r2SCAN meta-GGA gives KCuTe2 (space group P4/nmm) a difference in reflectivity between polarization directions at a wavelength of 555 nm of 38 points.